At the Stillinger-Weber (force field) level, Hg3STe2 (space group #186) shows a conventional cell volume (12 atoms) of 366.2 Å³ and a volume per atom of 30.52 Å³. According to rVV10, Ge2Al2Te5 (space group #164) has a conventional cell volume of 255.1 Å³ and a number of atoms in the cell of 9. At the PET-OMAD-S (machine-learned potential) level, InGaAl3As5 (space group Imm2) shows a conventional cell volume of 477.4 Å³ and a number of atoms in the cell of 20. According to SevenNet-l3i5 (machine-learned potential), Pb3BaS2O10 (space group #8) has a conventional cell volume of 552.9 Å³ and a number of formula units Z of 2. According to DFT-PBEsol, β-SnTe has a conventional cell volume of 247.4 Å³, a number of formula units Z of 4 and a volume per atom of 30.93 Å³. According to DFT-PBEsol, AuUSb2 (space group #129) (remark: not the ground state) has a conventional cell volume of 182.3 Å³ and a number of formula units Z of 2. According to r²SCAN+U, KVWBr6 (space group P3) has a conventional cell volume (Z = 1) of 307.4 Å³. At the DFT-PBEsol level, Ga4InAsSb4 (space group #8) shows a conventional cell volume of 567.5 Å³ and a number of atoms in the cell of 20. At the DFT (r2SCAN) level, In5Ir2Y4 (space group #10) shows a conventional cell volume (Z = 1) of 267.3 Å³ and a volume per atom of 24.30 Å³. According to r²SCAN+rVV10, Y5Si2Sb2 (space group #64) has a conventional cell volume of 928.8 Å³ and a number of formula units Z of 4. At the MACE-MPA-0 (machine-learned potential) level, GaP (space group #136) shows a conventional cell volume of 175.4 Å³ and a number of formula units Z of 4. According to DFT (r2SCAN), CoLaSi3 (space group #107) has a conventional cell volume of 167.4 Å³ and a number of formula units Z of 2. At the DFT (LDA) level, Na2CuAsS4 (space group I-42m) shows a conventional cell volume of 350.3 Å³ and a number of atoms in the cell of 16. According to EAM (force field), Cu2Pt9Ti (space group #123) has a conventional cell volume (Z = 1) of 173.1 Å³. According to PET-MAD-S 1.6 (machine-learned potential), famatinite (Cu3SbS4) has a conventional cell volume (16 atoms) of 309.9 Å³. At the r²SCAN+rVV10 level, SbB3O6 (space group #5) shows a conventional cell volume of 213.8 Å³, a number of atoms in the cell of 20 and a volume per atom of 10.69 Å³. At the r²SCANh level, Cs3TeO3Cl (space group #156) shows a conventional cell volume of 272.1 Å³ and a number of formula units Z of 1. At the r²SCAN+D3(BJ) level, Mo2WNbS8 (space group #44) shows a conventional cell volume of 437.2 Å³ and a number of formula units Z of 2. At the SCAN+rVV10 level, SnTe2 (space group #186) (remark: doubtful: it relaxed to a cell whose proportions differ from the given one's by over 8%) shows a conventional cell volume of 184.0 Å³, a number of formula units Z of 2 and a volume per atom of 30.67 Å³. According to r²SCAN+rVV10, SnNaTeI (space group #123) has a conventional cell volume (Z = 5) of 647.4 Å³ and a volume per atom of 32.37 Å³. At the DFT (r2SCAN) level, In2LaBa (space group #123) shows a conventional cell volume of 139.0 Å³ and a number of atoms in the cell of 4. According to DFT (LDA), AlScO3 (space group #161) has a conventional cell volume (hexagonal axes) of 283.0 Å³ and a number of formula units Z of 6. At the rVV10 level, Pt2Si2S5O (space group #8) shows a conventional cell volume of 400.5 Å³ and a number of atoms in the cell of 20. According to DFT (r2SCAN), In3Ni5 (space group #65) has a conventional cell volume of 222.5 Å³, a number of atoms in the cell of 16 and a volume per atom of 13.91 Å³. At the DFT-PBEsol level, CoAgCuBr4 (space group #82) shows a conventional cell volume of 368.4 Å³ and a number of formula units Z of 2. According to r²SCAN+U, CsMoS2O8 (space group #147) has a conventional cell volume (12 atoms) of 190.9 Å³. According to DFT (r2SCAN), Zr3RhIr2In3 (space group P-62m) has a conventional cell volume of 169.2 Å³ and a number of atoms in the cell of 9. According to DFT-PBEsol, Ta2GeSi3 (space group #5) has a conventional cell volume (12 atoms) of 177.0 Å³. According to rigid-ion Morse (force field), Zr2CaSrO6 (space group #44) has a conventional cell volume of 272.6 Å³, a number of formula units Z of 2 and a volume per atom of 13.63 Å³. At the DFT (r2SCAN) level, MoZr2HfN4 (space group #187) shows a conventional cell volume of 91.10 Å³ and a number of formula units Z of 1. According to hybrid DFT (HSE06), Ag8Re (space group #139) has a conventional cell volume of 317.9 Å³, a number of atoms in the cell of 18 and a volume per atom of 17.66 Å³. According to r²SCAN+rVV10, ScCsF3 (space group #194) has a conventional cell volume (10 atoms) of 183.2 Å³.